orthorhombic Lu7Pd2Te2 in Imm2 by DFT (r2SCAN) -> enthalpy of formation -0.88 eV atom⁻¹
orthorhombic PbVO3Cl in Pnma by vdW-DF2 -> enthalpy of formation -2.19 eV atom⁻¹
tetragonal TiAuAg in I4mm by MACE-MPA-0 (machine-learned potential) -> enthalpy of formation -0.22 eV atom⁻¹
orthorhombic Ba4PdPt3 in Pmm2 by DFT (r2SCAN) -> enthalpy of formation -0.78 eV atom⁻¹
half-Heusler GdNiSb by DFT (r2SCAN) -> enthalpy of formation -0.95 eV atom⁻¹
hexagonal GdPt2Sn in P63/mmc by DFT (r2SCAN) -> enthalpy of formation -1.03 eV atom⁻¹
Na2BePH in P21/m by DFT (r2SCAN) -> enthalpy of formation -0.44 eV atom⁻¹
tetragonal Pd4CuSi3 in P4/mmm by r²SCAN+SOC -> enthalpy of formation -0.27 eV atom⁻¹
orthorhombic LiAc4CuO8 in Cmmm by DFT (r2SCAN) -> enthalpy of formation -2.94 eV atom⁻¹
NaLiZrSe3 in C2/m by DFT (PBEsol) -> enthalpy of formation -1.31 eV atom⁻¹
monoclinic Gd3BiO6 in C2/m by DFT (r2SCAN) -> enthalpy of formation -3.07 eV atom⁻¹
Y2Sc3GaN6 in Pm by DFT (r2SCAN) -> enthalpy of formation -1.73 eV atom⁻¹
Hf5Mn4Cu in P4/mmm by DFT (r2SCAN) -> enthalpy of formation -0.04 eV atom⁻¹
orthorhombic potassium tetrathiophosphate in Pnma by r²SCAN+rVV10 -> enthalpy of formation -1.20 eV atom⁻¹
tetragonal Li2PbGeS4 in I-42m by SCAN -> enthalpy of formation -0.93 eV atom⁻¹
orthorhombic VNiP in Pnma by DFT (r2SCAN) -> enthalpy of formation -0.83 eV atom⁻¹
HfZrV2Si2 in I4mm by hybrid DFT (HSE06) -> enthalpy of formation -0.84 eV atom⁻¹
orthorhombic amminetrihydridoboron in Pmn21 by r²SCAN+rVV10 -> enthalpy of formation -0.31 eV atom⁻¹
LaPd4Sn2 in I4/mcm by PET-OMat-S (machine-learned potential) -> enthalpy of formation -0.74 eV atom⁻¹
Sc2FeRuRh4B2 in P4/mbm by DFT (r2SCAN) -> enthalpy of formation -0.79 eV atom⁻¹
monoclinic K3SmAc2Te6 in C2/m by r²SCAN+rVV10 -> enthalpy of formation -1.72 eV atom⁻¹
trigonal La2LuS3 in P-3m1 by DFT (r2SCAN) -> enthalpy of formation -2.31 eV atom⁻¹
C14 ScFe2 in P63/mmc by DFT (PBE) -> enthalpy of formation -0.26 eV atom⁻¹
rhombohedral TiSnPtS6 in R3, two-dimensional (2D) nanosheet, 1 layer by rVV10 -> enthalpy of formation -0.65 eV atom⁻¹
tetragonal YZnNiGe2 in I-4m2 by hybrid DFT (HSE06) (remark: doubtful: it includes the strain energy of another functional's geometry) -> enthalpy of formation -0.62 eV atom⁻¹
trigonal InGa2Al3As6 in P3m1 by AM05 -> enthalpy of formation -0.35 eV atom⁻¹
cubic TaGaF6 in Fm-3m by DFT (r2SCAN) -> enthalpy of formation -3.04 eV atom⁻¹
hexagonal WMoCo2P4 in P-6m2 by DFT (r2SCAN) -> enthalpy of formation -0.56 eV atom⁻¹
triclinic Ca2C4N4SeS3 in P1 by MACE-MPA-0+D3(BJ) (machine-learned potential) -> enthalpy of formation -0.51 eV atom⁻¹
orthorhombic KRb3Cl4F4 in Amm2 by DFT (r2SCAN) -> enthalpy of formation -2.00 eV atom⁻¹
orthorhombic LuAgOS in Cmme by DFT (r2SCAN) -> enthalpy of formation -2.12 eV atom⁻¹
CuZn5 in Cmmm by MACE-MPA-0 (machine-learned potential) -> enthalpy of formation -0.03 eV atom⁻¹